DFT results

Task: estimate the r2SCAN+rVV10 result for antiperovskite Sr3PbO (Pm-3m).
Answer: magnetization M 0.00 μB/atom

Q: What does r2SCAN+rVV10 give for TaP2 (C2/m)?
A: The width of the photon-energy range with indefinite permittivity is 0.00 eV, the C* (CIE L*C*h) is 2, the CIELAB L* is 74, the colour coordinate a* is -1, the b* is 2 and the flat-surface solar absorptance is 55 %.

Task: estimate the r²SCAN result for SrPd5 (P6/mmm).
Answer: line resistivity at 8 nm linewidth and 300 K (square cross-section, r2SCAN) 23.4 micro-ohm cm

Task: estimate the PBE+D3(BJ) result for Pt₃SSe₅ (P3m1) (ε_biax = +3% in the (0001) plane).
Answer: lattice parameter along the a axis 3.853 angstrom, unit-cell parameter c 13.75 angstrom, volumetric mass density 9.506 g cm⁻³, mean nearest-neighbor separation 2.529 angstrom, shortest Pt nearest-neighbour distance 2.481 angstrom and distance from Pt to its farthest first-shell neighbor 2.545 angstrom

Task: estimate the r²SCAN result for Th₂CoIrSi₂ (Cm).
Answer: magnetization M 0.00 μB/atom

Task: estimate the PBE against the same mixture result for Mg₃Cu₂Sn₃ (Imm2) (compare: mixture).
Answer: energy above the competing phase assemblage with the Perdew-Burke-Ernzerhof functional 61 meV/atom

Task: estimate the r²SCAN result for NaMnTiF₆ (P4₂nm).
Answer: enthalpy of formation -3.27 eV per atom

Task: estimate the r2SCAN+U+rVV10 result for NaCrPO₄ (P2₁/m).
Answer: V/N 11.3 Å³ per atom

Task: estimate the r²SCAN result for RbAu(SeO₄)₂ (C2/m).
Answer: optical dielectric constant calculated with r2SCAN 3.43

Task: estimate the r²SCAN result for NiCr₂S₄ (C2/m).
Answer: volumetric mass density 4.23 g cm⁻³

Task: estimate the GGA-PBEsol result for TaReMoP3 (P-6) (remark: doubtful).
Answer: dimensionless electron–phonon coupling λ_el-ph 0.325

Task: estimate the r2SCAN+rVV10 result for RbTlSrCr2O8 (R3m).
Answer: volumetric mass density 5.04 g cm⁻³ and atomisation energy per atom 4.93 eV per atom

Q: What does GGA-PBEsol give for MgLaLuO₄ (I4mm)?
A: The CBM effective mass is 0.54 m_e.

Task: estimate the optB86b-vdW result for Ba4P2I (R-3m).
Answer: volumetric mass density 4.05 g cm⁻³, energy above the convex hull of competing phases 33 meV/atom and density of states at the Fermi energy 0.32 per eV per atom

Task: estimate the r2SCAN+rVV10 result for ordered KI₀.₅Br₀.₅ (Fm-3m).
Answer: magnetization M 0.00 μB/atom

Task: estimate the PBE+D3(BJ) result for LiSbO₂ (P4mm).
Answer: low-frequency dielectric constant 14.9